First-principles data

## Ra3In2Bi4 (C2/m)
r2SCAN+rVV10 results
Fermi-level DOS projected onto Ra 6d orbitals (per eV per Ra atom): 0.056
Fermi-level DOS projected onto In 5s orbitals (per eV per In atom): 0.10
Fermi-level DOS projected onto In 5p orbitals (per eV per In atom): 0.081
Fermi-level DOS projected onto Bi 6s orbitals (per eV per Bi atom): 0.013
Fermi-level DOS projected onto Bi 6p orbitals (per eV per Bi atom): 0.14

## Ga7Sc (Fm-3m)
r2SCAN meta-GGA results
Fermi-level DOS projected onto Sc 3d orbitals (per eV per Sc atom): 0.84
Fermi-level DOS projected onto Ga 4s orbitals (per eV per Ga atom): 0.14
Fermi-level DOS projected onto Ga 4p orbitals (per eV per Ga atom): 0.33

## Sc5Co2 (C2/c)
r2SCAN meta-GGA results
Fermi-level DOS projected onto Sc 3d orbitals (per eV per Sc atom): 1.09
Fermi-level DOS projected onto Co 3d orbitals (per eV per Co atom): 0.41

## NdRh3C (Pm-3m)
r2SCAN meta-GGA results
Fermi-level DOS projected onto Nd 5d orbitals (per eV per Nd atom): 0.024
Fermi-level DOS projected onto Rh 4d orbitals (per eV per Rh atom): 0.16
Fermi-level DOS projected onto C 2p orbitals (per eV per C atom): 0.099

## Pd8Ga2P (P4/mmm)
r2SCAN meta-GGA results
Fermi-level DOS projected onto Pd 4d orbitals (per eV per Pd atom): 0.20
Fermi-level DOS projected onto Ga 4s orbitals (per eV per Ga atom): 0.17
Fermi-level DOS projected onto Ga 4p orbitals (per eV per Ga atom): 0.15
Fermi-level DOS projected onto P 3p orbitals (per eV per P atom): 0.27

## Tc2ScU (P4/mmm)
r2SCAN meta-GGA results
Fermi-level DOS projected onto U 6d orbitals (per eV per U atom): 0.19
Fermi-level DOS projected onto U 5f orbitals (per eV per U atom): 1.65
Fermi-level DOS projected onto Sc 3d orbitals (per eV per Sc atom): 0.36
Fermi-level DOS projected onto Tc 4d orbitals (per eV per Tc atom): 0.36

## Rh2RuSc4 (R-3m)
r2SCAN meta-GGA results
Fermi-level DOS projected onto Sc 3d orbitals (per eV per Sc atom): 0.66
Fermi-level DOS projected onto Ru 4d orbitals (per eV per Ru atom): 0.26
Fermi-level DOS projected onto Rh 4d orbitals (per eV per Rh atom): 0.095

## CuPd14Mg (Amm2)
r2SCAN meta-GGA results
Fermi-level DOS projected onto Pd 4d orbitals (per eV per Pd atom): 1.08
Fermi-level DOS projected onto Cu 3d orbitals (per eV per Cu atom): 0.21

## Sr2Au6Si (Fm-3m)
r2SCAN meta-GGA results
Fermi-level DOS projected onto Sr 4d orbitals (per eV per Sr atom): 0.33
Fermi-level DOS projected onto Au 5d orbitals (per eV per Au atom): 0.068
Fermi-level DOS projected onto Si 3p orbitals (per eV per Si atom): 0.45

## Bi4KS6 (Cmcm)
r2SCAN+rVV10 results
Fermi-level DOS projected onto Bi 6s orbitals (per eV per Bi atom): 0.006
Fermi-level DOS projected onto Bi 6p orbitals (per eV per Bi atom): 0.30
Fermi-level DOS projected onto S 3p orbitals (per eV per S atom): 0.054

## Sn2In2Ba3 (Immm)
r2SCAN meta-GGA results
Fermi-level DOS projected onto Ba 5d orbitals (per eV per Ba atom): 0.46
Fermi-level DOS projected onto In 5s orbitals (per eV per In atom): 0.043
Fermi-level DOS projected onto In 5p orbitals (per eV per In atom): 0.27
Fermi-level DOS projected onto Sn 5s orbitals (per eV per Sn atom): 0.005
Fermi-level DOS projected onto Sn 5p orbitals (per eV per Sn atom): 0.18

## Cu3Mg (P6_3/mmc)
r2SCAN meta-GGA results
Fermi-level DOS projected onto Cu 3d orbitals (per eV per Cu atom): 0.068

## Fe8Zr3Sc (R3m)
r2SCAN meta-GGA results
Fermi-level DOS projected onto Sc 3d orbitals (per eV per Sc atom): 0.29
Fermi-level DOS projected onto Zr 4d orbitals (per eV per Zr atom): 0.50
Fermi-level DOS projected onto Fe 3d orbitals (per eV per Fe atom): 0.39

## Ir6HfSi4 (P-6m2)
r2SCAN meta-GGA results
Fermi-level DOS projected onto Hf 5d orbitals (per eV per Hf atom): 0.40
Fermi-level DOS projected onto Ir 5d orbitals (per eV per Ir atom): 0.56
Fermi-level DOS projected onto Si 3p orbitals (per eV per Si atom): 0.12

## RhPd3Se8 (R-3m)
r2SCAN+rVV10 results
Fermi-level DOS projected onto Pd 4d orbitals (per eV per Pd atom): 0.091
Fermi-level DOS projected onto Rh 4d orbitals (per eV per Rh atom): 0.48
Fermi-level DOS projected onto Se 4p orbitals (per eV per Se atom): 0.35

## In7Rh5 (I4mm)
r2SCAN meta-GGA results
Fermi-level DOS projected onto Rh 4d orbitals (per eV per Rh atom): 0.74
Fermi-level DOS projected onto In 5s orbitals (per eV per In atom): 0.079
Fermi-level DOS projected onto In 5p orbitals (per eV per In atom): 0.37